Compound, Symmetry, Theory, Energy of formation [eV/atom], experiment
K3SbCl7, Cm, r²SCAN+rVV10, -1.7, -
Sc3In2AlN6, P-3m1, PET-OMAD-S (machine-learned potential), -1.1, -
TiZr2CrN4, R3m, HSE06 hybrid DFT, -1.5, -
PbGaAlS4, P4/nbm, r2SCAN meta-GGA, -1.0, -
α-uranium(VI) oxide, P-3m1, r²SCAN+rVV10, -3.2, UO3 (γ): formation enthalpy -3.171 eV/atom (298.15 K)
CaHf2F11, Ibam, r2SCAN meta-GGA, -3.7, -
Tb2CoGe2, C2/m, r2SCAN meta-GGA, -0.8, -
KOH·4H2O, P21/c, r²SCAN+rVV10, -1.2, -